First-principles data

[r²SCAN+rVV10 shifted to the HSE06 gap] CsAgLaBr6 [C2, monoclinic]: refractive index extrapolated to infinite wavelength = 1.98, electronic contribution to the dielectric constant = 3.93, n(589 nm) = 2.35, long-wavelength birefringence = 0.417, Δn at 589 nm = 1.256, lowest photon energy with direct absorption coefficient α_dir ≥ 1 μm⁻¹ = 1.32 eV
[r²SCAN+U+rVV10 shifted to the HSE06 gap] KTl2CrBr6 [R-3, rhombohedral]: refractive index extrapolated to infinite wavelength = 2.02, electronic contribution to the dielectric constant = 4.07, n(589 nm) = 2.11, long-wavelength birefringence = 0.000, Δn at 589 nm = 0.002, reciprocal dispersive power = 13
[r²SCAN shifted to the HSE06 gap] FrOH·H2O [Cmc21]: refractive index extrapolated to infinite wavelength = 1.61, electronic contribution to the dielectric constant = 2.59, n(589 nm) = 1.62, long-wavelength birefringence = 0.031, Δn at 589 nm = 0.033, reciprocal dispersive power = 59
[r²SCAN shifted to the HSE06 gap with spin–orbit coupling] Cs2SrPbCl6 [Fm-3m]: refractive index extrapolated to infinite wavelength = 1.72, electronic contribution to the dielectric constant = 2.97, n(589 nm) = 1.76, reciprocal dispersive power = 27, lowest photon energy with direct absorption coefficient α_dir ≥ 1 μm⁻¹ = 4.47 eV, calculated energy difference ΔE (absorption onset minus band gap) = 0.00 eV
[r²SCAN shifted to the HSE06 gap] TlAlF4 (thallium tetrafluoroaluminate) [C2/c, monoclinic]: refractive index extrapolated to infinite wavelength = 1.69, electronic contribution to the dielectric constant = 2.86, n(589 nm) = 1.72, long-wavelength birefringence = 0.069, Δn at 589 nm = 0.082, reciprocal dispersive power = 35
[r²SCAN+rVV10 shifted to the HSE06 gap] BaGdCuSe3 [Cmcm, orthorhombic]: refractive index extrapolated to infinite wavelength = 2.58, electronic contribution to the dielectric constant = 6.67, n(589 nm) = 2.81, long-wavelength birefringence = 0.084, Δn at 589 nm = 0.099, lowest photon energy with direct absorption coefficient α_dir ≥ 1 μm⁻¹ = 2.45 eV
[r²SCAN shifted to the HSE06 gap] LiBa2Fe2N3 [C2/c]: refractive index extrapolated to infinite wavelength = 2.86, electronic contribution to the dielectric constant = 8.18, n(589 nm) = 3.47, long-wavelength birefringence = 0.556, Δn at 589 nm = 1.137, lowest photon energy with direct absorption coefficient α_dir ≥ 1 μm⁻¹ = 1.62 eV
[r²SCAN+rVV10 shifted to the HSE06 gap] In2SeS [P3m1, trigonal]: refractive index extrapolated to infinite wavelength = 2.62, electronic contribution to the dielectric constant = 6.85, n(589 nm) = 3.30, long-wavelength birefringence = 0.096, Δn at 589 nm = 0.018, lowest photon energy with direct absorption coefficient α_dir ≥ 1 μm⁻¹ = 2.11 eV
[r²SCAN shifted to the HSE06 gap] Na6UMo4O18 [P-1]: refractive index extrapolated to infinite wavelength = 1.84, electronic contribution to the dielectric constant = 3.39, n(589 nm) = 1.88, long-wavelength birefringence = 0.011, Δn at 589 nm = 0.014, reciprocal dispersive power = 30
[r²SCAN+rVV10 shifted to the HSE06 gap] Si2As2O7 [P-1, triclinic]: refractive index extrapolated to infinite wavelength = 1.70, electronic contribution to the dielectric constant = 2.88, n(589 nm) = 1.72, long-wavelength birefringence = 0.059, Δn at 589 nm = 0.064, reciprocal dispersive power = 47
[r²SCAN+U+rVV10 shifted to the HSE06 gap] V2Br5Cl [P1, triclinic]: refractive index extrapolated to infinite wavelength = 2.06, electronic contribution to the dielectric constant = 4.23, n(589 nm) = 2.17, long-wavelength birefringence = 0.191, Δn at 589 nm = 0.258, lowest photon energy with direct absorption coefficient α_dir ≥ 1 μm⁻¹ = 2.71 eV
[r²SCAN shifted to the HSE06 gap] Li2TcO4 [I-42d, tetragonal]: refractive index extrapolated to infinite wavelength = 2.02, electronic contribution to the dielectric constant = 4.07, n(589 nm) = 1.75, long-wavelength birefringence = 0.079, Δn at 589 nm = 0.100, lowest photon energy with direct absorption coefficient α_dir ≥ 1 μm⁻¹ = 1.60 eV
[r²SCAN+rVV10 shifted to the HSE06 gap] Ce2SnAt2 [R-3m]: refractive index extrapolated to infinite wavelength = 3.70, electronic contribution to the dielectric constant = 13.7, n(589 nm) = 2.43, long-wavelength birefringence = 0.858, Δn at 589 nm = 0.802
[r²SCAN+U shifted to the HSE06 gap] Na2Ni2MnO6 [C2/m]: refractive index extrapolated to infinite wavelength = 2.21, electronic contribution to the dielectric constant = 4.89, n(589 nm) = 2.36, long-wavelength birefringence = 0.480, Δn at 589 nm = 0.604, lowest photon energy with direct absorption coefficient α_dir ≥ 1 μm⁻¹ = 2.53 eV
[r²SCAN shifted to the HSE06 gap] ErMo2SbO9 [C2/c]: refractive index extrapolated to infinite wavelength = 2.05, electronic contribution to the dielectric constant = 4.21, n(589 nm) = 2.11, long-wavelength birefringence = 0.037, Δn at 589 nm = 0.043, reciprocal dispersive power = 24
[r²SCAN shifted to the HSE06 gap] Bi12GeO20 [I23, cubic]: refractive index extrapolated to infinite wavelength = 2.32, electronic contribution to the dielectric constant = 5.39, n(589 nm) = 2.42, reciprocal dispersive power = 19, lowest photon energy with direct absorption coefficient α_dir ≥ 1 μm⁻¹ = 3.98 eV, calculated energy difference ΔE (absorption onset minus band gap) = 0.36 eV; vs experiment: refractive index = 2.545 (single crystal, at 633 nm)
[r²SCAN+U shifted to the HSE06 gap] Ra2NiWO6 [Fm-3m]: refractive index extrapolated to infinite wavelength = 2.17, electronic contribution to the dielectric constant = 4.73, n(589 nm) = 2.24, reciprocal dispersive power = 26, lowest photon energy with direct absorption coefficient α_dir ≥ 1 μm⁻¹ = 4.70 eV, calculated energy difference ΔE (absorption onset minus band gap) = 0.21 eV
[r²SCAN+rVV10 shifted to the HSE06 gap] Cs2OsBr5Cl [I4mm]: refractive index extrapolated to infinite wavelength = 2.00, electronic contribution to the dielectric constant = 3.99, n(589 nm) = 2.14, long-wavelength birefringence = 0.039, Δn at 589 nm = 0.110, lowest photon energy with direct absorption coefficient α_dir ≥ 1 μm⁻¹ = 2.67 eV
[r²SCAN+rVV10 shifted to the HSE06 gap] TlAtBr2 [R-3m, rhombohedral]: refractive index extrapolated to infinite wavelength = 2.07, electronic contribution to the dielectric constant = 4.29, n(589 nm) = 2.23, long-wavelength birefringence = 0.650, Δn at 589 nm = 0.825, lowest photon energy with direct absorption coefficient α_dir ≥ 1 μm⁻¹ = 2.60 eV
[r²SCAN shifted to the HSE06 gap] BaCuMgF7 [P2_1/c, monoclinic]: refractive index extrapolated to infinite wavelength = 1.61, electronic contribution to the dielectric constant = 2.58, n(589 nm) = 1.64, long-wavelength birefringence = 0.019, Δn at 589 nm = 0.023, reciprocal dispersive power = 23
[r²SCAN shifted to the HSE06 gap] TlH5P2O8 [C2/c]: refractive index extrapolated to infinite wavelength = 1.61, electronic contribution to the dielectric constant = 2.60, n(589 nm) = 1.63, long-wavelength birefringence = 0.047, Δn at 589 nm = 0.047, reciprocal dispersive power = 55
[r²SCAN+rVV10 shifted to the HSE06 gap] C13H13ClN2O2 [P2_1, monoclinic]: refractive index extrapolated to infinite wavelength = 1.78, electronic contribution to the dielectric constant = 3.17, n(589 nm) = 1.83, long-wavelength birefringence = 0.289, Δn at 589 nm = 0.327, reciprocal dispersive power = 22
[r²SCAN shifted to the HSE06 gap] Th(AsO4)Cl [C2/m, monoclinic]: refractive index extrapolated to infinite wavelength = 1.82, electronic contribution to the dielectric constant = 3.31, n(589 nm) = 1.84, long-wavelength birefringence = 0.104, Δn at 589 nm = 0.112, reciprocal dispersive power = 45
[r²SCAN+rVV10 shifted to the HSE06 gap] Rb5K3H8 [R-3m]: refractive index extrapolated to infinite wavelength = 1.61, electronic contribution to the dielectric constant = 2.58, n(589 nm) = 1.65, long-wavelength birefringence = 0.000, Δn at 589 nm = 0.000, reciprocal dispersive power = 17
[r²SCAN+rVV10 shifted to the HSE06 gap] C32H34N2O2S2 [P-1, triclinic]: refractive index extrapolated to infinite wavelength = 2.06, electronic contribution to the dielectric constant = 4.25, n(589 nm) = 1.78, long-wavelength birefringence = 0.948, Δn at 589 nm = 0.794, lowest photon energy with direct absorption coefficient α_dir ≥ 1 μm⁻¹ = 1.51 eV
[r²SCAN+rVV10 shifted to the HSE06 gap] C4H6O3 [P2_1/c, monoclinic]: refractive index extrapolated to infinite wavelength = 1.60, electronic contribution to the dielectric constant = 2.54, n(589 nm) = 1.61, long-wavelength birefringence = 0.044, Δn at 589 nm = 0.048, reciprocal dispersive power = 60
[r²SCAN+U shifted to the HSE06 gap] WP3O9 [Cc]: refractive index extrapolated to infinite wavelength = 1.67, electronic contribution to the dielectric constant = 2.79, n(589 nm) = 1.69, long-wavelength birefringence = 0.023, Δn at 589 nm = 0.024, reciprocal dispersive power = 53
[r²SCAN shifted to the HSE06 gap] K2BaZn2O4 [C2/m]: refractive index extrapolated to infinite wavelength = 1.78, electronic contribution to the dielectric constant = 3.17, n(589 nm) = 1.82, long-wavelength birefringence = 0.097, Δn at 589 nm = 0.107, reciprocal dispersive power = 24
[r²SCAN+rVV10 shifted to the HSE06 gap] Rb2Sm2ZrSe6 [C2/m, monoclinic]: refractive index extrapolated to infinite wavelength = 2.38, electronic contribution to the dielectric constant = 5.68, n(589 nm) = 2.63, long-wavelength birefringence = 0.219, Δn at 589 nm = 0.359, lowest photon energy with direct absorption coefficient α_dir ≥ 1 μm⁻¹ = 2.86 eV
[r²SCAN+U shifted to the HSE06 gap] Mg6ZnVO8 [P4/mmm, tetragonal]: refractive index extrapolated to infinite wavelength = 1.81, electronic contribution to the dielectric constant = 3.29, n(589 nm) = 1.84, long-wavelength birefringence = 0.012, Δn at 589 nm = 0.015, lowest photon energy with direct absorption coefficient α_dir ≥ 1 μm⁻¹ = 4.65 eV
[r²SCAN shifted to the HSE06 gap] RhSi3P3 [P1, triclinic]: refractive index extrapolated to infinite wavelength = 4.01, electronic contribution to the dielectric constant = 16.1, n(589 nm) = 5.38, long-wavelength birefringence = 0.437, Δn at 589 nm = 1.326, lowest photon energy with direct absorption coefficient α_dir ≥ 1 μm⁻¹ = 1.60 eV
[r²SCAN shifted to the HSE06 gap] RbKCuF6 [P312, trigonal]: refractive index extrapolated to infinite wavelength = 1.57, electronic contribution to the dielectric constant = 2.47, n(589 nm) = 1.82, long-wavelength birefringence = 0.017, Δn at 589 nm = 0.215, lowest photon energy with direct absorption coefficient α_dir ≥ 1 μm⁻¹ = 2.07 eV